| Crystal | Symmetry | Functional | Result |
|---|---|---|---|
| Sn2Rh4Mg | R-3m | r2SCAN meta-GGA | zz component of the Mg electric-field-gradient tensor in its principal axis system 0.03 ×10²¹ V/m²; zz component of the Sn electric-field-gradient tensor in its principal axis system 1.09 ×10²¹ V/m²; electric field gradient asymmetry η at the tin nucleus 0.00 |
| TaMn4Ni15 | P4/mmm | r2SCAN meta-GGA | DOS at EF with SOC 0.46 per eV per atom; cohesion energy calculated with SO coupling 4.67 eV atom⁻¹ |